According to LAK, B82-Zr₂Al has a conventional cell volume of 128.0 Å³ and a number of formula units Z of 2.
According to r2SCAN, ordered GeSe₀.₅S₀.₅ (P2₁/m, no. 11) has a conventional cell volume of 183.8 Å³ and a number of atoms in the cell of 8.
At the HSE12 level, HfNb₄ (R3̄m, no. 166) shows a conventional cell volume (hexagonal axes, 15 atoms) of 280.8 Å³ and a volume per atom of 18.72 Å³.
At the r2SCAN+rVV10 level, RbCeTeCl₂ (Cmcm, no. 63) shows a conventional cell volume of 710.0 Å³, a number of formula units Z of 4 and a volume per atom of 35.50 Å³.
According to PET-OMAD-S (machine-learned potential), Co₂ZrSi₂ (Fmmm, no. 69) has a conventional cell volume of 262.8 Å³ and a number of atoms in the cell of 20.
According to r2SCAN+U+rVV10, K₂Fe₄O₇ (P3̄1m, no. 162) has a conventional cell volume (13 atoms) of 159.5 Å³.
According to r2SCAN+rVV10, Cs2O (Pnma) has a conventional cell volume of 387.6 Å³, a number of atoms in the cell of 12 and a volume per atom of 32.30 Å³.
According to rVV10, GaSBr (Pmn2₁, no. 31) has a conventional cell volume (Z = 2) of 155.0 Å³ and a volume per atom of 25.83 Å³.
According to r2SCAN, V₂AlN (P6₃/mmc, no. 194) has a conventional cell volume (8 atoms) of 93.36 Å³.
At the r2SCAN level, Y₂ScInN₄ (Pmm2, no. 25) shows a conventional cell volume of 107.1 Å³ and a number of formula units Z of 1.
According to PBEsol, KAgO2 (Cmcm) has a conventional cell volume of 299.0 Å³ and a number of atoms in the cell of 16.
At the PBE level, CuZnO2 (P-6m2) shows a conventional cell volume of 45.76 Å³ and a number of formula units Z of 1.